With DFT-r2SCAN, we obtain for the (101) surface of ScMoGe (Pnma) an E_vac − E_F of 3.63 eV.
With DFT-HSE06, we obtain for Li2PuGeSe4 (P2/m) (remark: HSE06 closes the semilocal gap, though in our runs on magnetic salts it nearly always widened so narrow a gap, so its electrons may have settled in another state) a calculated band gap E_g of 0.00 eV.
With DFT-r2SCAN, we obtain for LiPd2Sn (Fm-3m) (in the ZrPd2Sn lattice) (remark: without LO-TO splitting) a highest optical phonon frequency at Γ of 268 cm⁻¹.
Calculations on SrCoF6 (C2/m) with DFT-HSE06 yield a calculated band gap E_g of 3.66 eV.